{"formula": "Cd", "source": "lab-measured", "Sommerfeld coefficient [mJ/(mol K²)]": 0.69}
{"formula": "CePd0.4Rh0.6 (Cmcm, CrB type, high-temperature term, from above the magnetic transition)", "source": "lab-measured", "Sommerfeld coefficient [mJ/(mol K²)]": 177}
{"formula": "Zr (1.8 to 4.2 K)", "source": "lab-measured", "Sommerfeld coefficient [mJ/(mol K²)]": 2.9}
{"formula": "CeSi2 (I41/amd, polycrystal, ThSi2 type, extrapolated from above 16 K using LaSi2 lattice term, low-temperature upturn excluded)", "source": "lab-measured", "Sommerfeld coefficient [mJ/(mol K²)]": 87}
{"formula": "YbB12 (Kondo insulator, zero field, phonon and Schottky parts subtracted)", "source": "lab-measured", "Sommerfeld coefficient [mJ/(mol K²)]": 3.8}
{"formula": "Pd0.9835Ni0.0165", "source": "lab-measured", "Sommerfeld coefficient [mJ/(mol K²)]": 13}
{"formula": "Zr", "source": "lab-measured", "Sommerfeld coefficient [mJ/(mol K²)]": 2.8}
{"formula": "Ti", "source": "lab-measured", "Sommerfeld coefficient [mJ/(mol K²)]": 3.3}
{"formula": "CeCu2Si2 (heavy fermion)", "source": "lab-measured", "Sommerfeld coefficient [mJ/(mol K²)]": 1100}
{"formula": "YbCo2Zn20 (Fd-3m, CeCr2Al20 type, approximate, heavy-fermion state)", "source": "lab-measured", "Sommerfeld coefficient [mJ/(mol K²)]": 8050}
{"formula": "Ti0.6Mo0.4 (quenched, nominal composition)", "source": "lab-measured", "Sommerfeld coefficient [mJ/(mol K²)]": 6.1}
{"formula": "UAlRu (P-62m)", "source": "lab-measured", "Sommerfeld coefficient [mJ/(mol K²)]": 45}
{"formula": "TiB2 (traces of a second phase)", "source": "lab-measured", "Sommerfeld coefficient [mJ/(mol K²)]": 1.4}
{"formula": "Sr2IrO4 (fit of C(T) over 10-50 K)", "source": "lab-measured", "Sommerfeld coefficient [mJ/(mol K²)]": 7}
{"formula": "VN (Fm-3m, B1)", "source": "lab-measured", "Sommerfeld coefficient [mJ/(mol K²)]": 8.6}
{"formula": "Fe (low-temperature linear term, rough value)", "source": "lab-measured", "Sommerfeld coefficient [mJ/(mol K²)]": 5}
{"formula": "Hg (rhombohedral)", "source": "lab-measured", "Sommerfeld coefficient [mJ/(mol K²)]": 1.8}
{"formula": "TlV6S8 (approximate, large margin of error, narrow fit range above Tc)", "source": "lab-measured", "Sommerfeld coefficient [mJ/(mol K²)]": 160}
{"formula": "Fe", "source": "lab-measured", "Sommerfeld coefficient [mJ/(mol K²)]": 4.9}
{"formula": "PrBa2Cu3O6.44 (tetragonal, linear term fitted below Pr magnetic ordering, 1.4 to 5 K)", "source": "lab-measured", "Sommerfeld coefficient [mJ/(mol K²)]": 60}
{"formula": "CeAuSb2 (approximate, electronic C/T extrapolated to 0 K in the antiferromagnetic state, zero field)", "source": "lab-measured", "Sommerfeld coefficient [mJ/(mol K²)]": 100}
{"formula": "Pt", "source": "lab-measured", "Sommerfeld coefficient [mJ/(mol K²)]": 6.7}
{"formula": "Nb0.04Ti0.96 (arc-melted and quenched)", "source": "lab-measured", "Sommerfeld coefficient [mJ/(mol K²)]": 4.3}
{"formula": "Ti0.75Mo0.25 (Im-3m, β (bcc))", "source": "lab-measured", "Sommerfeld coefficient [mJ/(mol K²)]": 7}